Calculated properties

r2SCAN meta-GGA run on monoclinic ordered Ga0.25Al0.75N (Pm) finished: electron Fröhlich parameter α_e = 0.654, stabilisation energy of the electron polaron = 70 meV, polaron-renormalized electron effective mass = 0.33 m_e, Fröhlich coupling constant α for holes = 1.67, binding energy of the hole polaron = 182 meV, polaron-renormalised hole mass = 2.6 m_e
r2SCAN+rVV10 run on cubic BaSrAs (F-43m) finished: cohesive energy E_c = 3.48 eV/atom, calculated density = 4.51 g/cm3
r2SCAN meta-GGA run on tetragonal Sc5IrGa2 (I4/mcm) finished: width of the hyperbolic region = 0.00 eV, average imaginary part of the interband relative permittivity (800–2500 nm) = 45
HSE06 hybrid DFT run on tetragonal TiTa2Mn (P4/mmm) finished: minimum optical phonon frequency ω_min at the Γ point (imaginary modes negative) = 106.3 cm⁻¹
r2SCAN+rVV10 run on Rb2LaPuSe4 (P2/m) finished: electron m* (∥ b) = 6.9 m_e, electron effective mass at 3° from the a axis = 9.4 m_e
r2SCAN meta-GGA run on orthorhombic BaTm2CuO5 (Pnma) (remark: 4f levels left out) finished: hull distance = 0.0 meV atom⁻¹, calculated density = 8.69 g/cm3, net magnetic moment excluding 4f moments = 0.00 μB per formula unit
r2SCAN meta-GGA run on Zr2SnC MAX phase (P63/mmc) finished: r.m.s. amplitude of thermal vibration of Zr along the c-axis at T = 298 K = 0.057 Å, root-mean-square displacement of zirconium perpendicular to the c axis at 298 K = 0.059 Å, r.m.s. amplitude of thermal vibration of Sn along the c-axis at T = 298 K = 0.060 Å, root-mean-square displacement of tin perpendicular to the c axis at 298 K = 0.095 Å, r.m.s. amplitude of thermal vibration of C along the c-axis at T = 298 K = 0.071 Å, root-mean-square displacement of carbon perpendicular to the c axis at 298 K = 0.065 Å
PBEsol+SOC run on Fe5Si3 (Im-3m), Mn substituting for Fe (next to 8 Fe), 5% Mn finished: near-Fermi-level density of states (DOS, window half-width ≈ 0.4 eV) = 0.571 states/eV per atom, total spin moment m_s of the cell = 14.54 μB, maximum spin magnetic moment on a single atom = 2.472 μB, maximum absolute site-resolved orbital moment m_orb = 0.050 μB
r2SCAN meta-GGA run on orthorhombic Th3ZrNi4 (Pmm2) finished: rigidity modulus = 24 GPa, tensile modulus = 66 GPa
r2SCAN meta-GGA run on Ba3SrCa3 (P6/mmm) finished: total magnetic moment per atom = 0.02 Bohr magnetons per atom
r2SCAN+U run on spinel ZnCo2O4 finished: total magnetic moment per atom = 0.00 Bohr magnetons per atom
r2SCAN meta-GGA run on monoclinic CaScO(AsO4) (C2/c), (110) slab, O-terminated, with CaOAs beneath finished: scalar surface stress ½ Tr f (positive if tensile) = 1.2 N/m
r2SCAN meta-GGA run on tetragonal LiLa4Cd3 (I4/mmm) finished: V/N = 30.3 Å³ per atom
r2SCAN+U run on monoclinic Pu2Br3F (C2/m) finished: magnetisation μ_0M = 0.81 T
r2SCAN meta-GGA run on tetragonal Ba3Cu2 (P4/mbm) finished: electron occupation of the 5p subshell per barium atom = 6.0, occupied Ba 5p band center relative to the Fermi level = -14.48 eV, electron occupation of the 3d subshell per copper atom = 9.9, occupied Cu 3d band center relative to the Fermi level = -2.83 eV
HSE06+SOC run on PbSnTe2 (R-3m) finished: Seebeck coefficient S of the undoped material at 300 K = 10 uV/K, Seebeck coefficient S of the undoped material at 600 K = 21 uV/K, Seebeck coefficient S of the undoped material at 900 K = 31 uV/K